{"formula": "Al₂GeS", "sg": "I4̄2d", "xc": "PET-OMat-S (machine-learned potential)", "cell volume V (Z = 4) [Å³]": 357.9, "volume per atom [Å³]": 22.37}
{"formula": "Si₃C₂", "sg": "Cm", "xc": "MEAM (force field)", "remark": "doubtful: it relaxed to a cell whose proportions differ from the given one's by over 8%", "unit cell volume [Å³]": 237.8, "number of atoms in the cell": 20}
{"formula": "RbH₈AlN₄", "sg": "P4/n", "xc": "SevenNet-l3i5+D3(BJ) (machine-learned potential)", "volume of the unit cell (Z = 2) [Å³]": 272.7}
{"formula": "GdBi₁₇As₆Te₁₈", "sg": "P1", "xc": "r²SCAN+rVV10", "volume of the unit cell (42 atoms) [Å³]": 1404, "volume per atom [Å³]": 33.44}
{"formula": "SrO", "sg": "P63/mmc", "xc": "PBE+D3(BJ)", "volume of the conventional unit cell (4 atoms) [Å³]": 67.01, "volume per atom [Å³]": 16.75}
{"formula": "YbCd6", "sg": "I23", "xc": "HSE06 hybrid DFT", "cell volume V (168 atoms) [Å³]": 3941, "volume per atom [Å³]": 23.46}
{"formula": "Pd₃AuSn", "sg": "C2/c", "xc": "MACE-MPA-0 (machine-learned potential)", "cell volume [Å³]": 337.9, "number of atoms in the cell": 20}
{"formula": "Cu₃As₂", "sg": "P2/m", "xc": "r²SCAN+rVV10", "cell volume V (Z = 16) [Å³]": 1265}